PBEsol predicts that FeCo3Al2 (P4/mmm, #123) has a volume of the conventional unit cell of 67.30 Å³, a number of atoms in the cell of 6 and a volume per atom of 11.22 Å³.

r2SCAN gives SrNi2Cu4 (I4/mmm, #139) a volume of the unit cell of 196.3 Å³ and a number of formula units Z of 2.

r2SCAN predicts that BiNbSe4 (Cmmm, #65) has a cell volume (Z = 2) of 338.3 Å³.

AM05 predicts that HfInN2 (P4/mmm) has a unit-cell volume (4 atoms) of 48.72 Å³.